{"compound": "cubic NaLi2Ge", "space_group": "Fm-3m", "method": "r²SCAN", "volume of the conventional unit cell (Z = 4) [Å³]": 281.0}
{"compound": "AgZn2GaTe4", "space_group": "I-42m", "method": "r²SCAN", "volume of the conventional unit cell [Å³]": 473.6, "number of formula units Z": 2, "volume per atom [Å³]": 29.60}
{"compound": "tetragonal Co2PtPdSi2", "space_group": "P-4m2", "method": "PBE", "volume of the conventional unit cell [Å³]": 83.18, "number of formula units Z": 1, "volume per atom [Å³]": 13.86}
{"compound": "rhombohedral ZnPbF6", "space_group": "R-3", "method": "PET-MAD-S 1.6 (machine-learned potential)", "volume of the conventional unit cell (hexagonal axes, Z = 3) [Å³]": 332.9}
{"compound": "triclinic Ag2Pd4Al", "space_group": "P1", "method": "r²SCAN", "volume of the conventional unit cell [Å³]": 107.5, "number of atoms in the cell": 7}
{"compound": "HfTaMn2", "space_group": "I41/amd", "method": "PET-OMat-S (machine-learned potential)", "volume of the conventional unit cell [Å³]": 479.9, "number of atoms in the cell": 32}
{"compound": "monoclinic V3Ru2", "space_group": "C2/m", "method": "HSE06", "volume of the conventional unit cell [Å³]": 130.4, "number of atoms in the cell": 10}
{"compound": "orthorhombic Hf4TlSn2", "space_group": "Cmmm", "method": "PBEsol", "volume of the conventional unit cell [Å³]": 301.0, "number of atoms in the cell": 14, "volume per atom [Å³]": 21.50}
{"compound": "tetragonal Sn2CdBi2", "space_group": "I4/mmm", "method": "PET-OMAD-S (machine-learned potential)", "volume of the conventional unit cell (10 atoms) [Å³]": 292.8, "volume per atom [Å³]": 29.28}
{"compound": "cubic Laves phase LaPt2", "method": "PBEsol", "volume of the conventional unit cell [Å³]": 465.0, "number of formula units Z": 8, "volume per atom [Å³]": 19.38}
{"compound": "KBe2F5", "space_group": "C2", "method": "HSE06", "volume of the conventional unit cell (Z = 2) [Å³]": 220.2}
{"compound": "rhombohedral LuSc2Ga2N5", "space_group": "R-3m", "method": "PBEsol", "volume of the conventional unit cell (hexagonal axes) [Å³]": 326.2, "number of formula units Z": 3, "volume per atom [Å³]": 10.87}
{"compound": "orthorhombic HfAlSi", "space_group": "Cmcm", "method": "r²SCAN", "volume of the conventional unit cell [Å³]": 203.4, "number of atoms in the cell": 12}
{"compound": "Cr4OTe3Cl4", "space_group": "Pmm2", "method": "rev-vdW-DF2", "volume of the conventional unit cell [Å³]": 269.5, "number of atoms in the cell": 12, "volume per atom [Å³]": 22.46}
{"compound": "Ti2PdPt", "space_group": "Pmm2", "method": "MACE-MPA-0 (machine-learned potential)", "volume of the conventional unit cell [Å³]": 62.37, "number of formula units Z": 1, "volume per atom [Å³]": 15.59}
{"compound": "orthorhombic Ta3CP", "space_group": "Cmcm", "method": "r²SCAN", "volume of the conventional unit cell (Z = 4) [Å³]": 277.6, "volume per atom [Å³]": 13.88}